Computed values

| crystal | symmetry | method | remark | result |
|---|---|---|---|---|
| Sc-Mo compound ScMo | Fd-3m | r²SCAN | - | total magnetic moment per formula unit 0.00 Bohr magnetons |
| CaLaNiN2 (calcium lanthanum nickel nitride) | I4mm | PBEsol | the magnetic order is undecided | magnetic moment per formula unit 0.99 μB |
| CrAg3O4Cl | P4/nmm | r2SCAN+rVV10 | - | magnetic moment per formula unit 0.00 μB |
| Zn2MnO4 (zinc manganese oxide) | Pbam | r²SCAN | - | magnetic moment per formula unit 0.00 μB |
| Co10RuB3 (cobalt ruthenium boride) | Fm-3m | r²SCAN | - | total moment μ_tot 14.3 μB per formula unit |
| Sc6Rh30Ge19 (scandium rhodium germanide) | P-3 | r²SCAN | - | total spin moment 0.00 μB per formula unit |
| Al2SnO4 (aluminum tin oxide) | Cm | r²SCAN | - | magnetic moment 0.00 μB/formula unit |
| KHg | P-1 | r²SCAN | - | total spin moment 0.00 μB/formula unit |
| ScAl3O3N2 | P63/mmc | r²SCAN | - | total spin moment 0.00 μB/formula unit |
| cubic NbBaO3 | - | r²SCAN | - | total magnetic moment per formula unit 0.00 Bohr magnetons |
| V6IrSi (vanadium iridium silicide) | Pm-3 | r²SCAN | - | total magnetic moment per formula unit 0.00 Bohr magnetons |
| Sc2CrC2 | C2/m | r²SCAN | - | net moment per formula unit 0.00 μB |
| GdPd2GaSi2 (gadolinium palladium gallium silicide) | Cmmm | r²SCAN | another spin order may be lower | net magnetic moment 7.06 μB/formula unit |
| LiAsO3 | R3c | r²SCAN | - | magnetic moment per formula unit 0.00 μB |
| RuCuBi2O6 | R3 | PBEsol+SOC | not the ground state | magnetic moment 1.18 μB/formula unit |
| FeBr2F | P42/mmc | r2SCAN+rVV10 | - | net magnetic moment 0.00 μB/formula unit |